Simulation summary

| formula | symmetry | method | random-phase-approximation (RPA) formation energy [eV/atom] |
|---|---|---|---|
| LiSc2Pt intermetallic | Fm-3m | the RPA on formation and cohesion (on PBEsol's orbitals) | -0.75 |